DFT results

According to r2SCAN, Hf10Si7 (P-31m) has a bulk modulus of 147 GPa. At the r2SCAN level, Mg2Sb (I4/mmm, #139) shows a bulk modulus of 50 GPa. At the r2SCAN level, HfTi2Ni3PdAs4 (Pm, #6) shows a bulk modulus of 146 GPa. At the r2SCAN level, IrAu7 (Fm-3m) shows a bulk modulus of 175 GPa. At the r2SCAN level, LiHgNpO5 (C2/c) shows a bulk modulus of 54 GPa. At the r²SCAN+rVV10 level, GeF2 (Pnma) shows a bulk modulus of 20 GPa. According to r2SCAN, La7Zn (Fm-3m, #225) has a bulk modulus of 28 GPa. According to r2SCAN, HfPdSi (C2/m, #12) has a bulk modulus of 181 GPa.